Calculated properties

Formula  Symmetry  System  Functional  Remark  Barrier to splitting gaseous NH3 in r2SCAN [eV]
Nd4Ni3Ga  Pmm2, orthorhombic  (001) face  r2SCAN  on the first side of (001), with the saddle 0.09 eV below the gas  0.00